Computed values

| compound | symmetry | method | result |
|---|---|---|---|
| monoclinic KClO3 | - | revPBE | unit cell volume (10 atoms) 211.0 Å³ |
| DyFe4Ge2 | P42/mnm | r2SCAN | unit cell volume (Z = 2) 211.7 Å³ |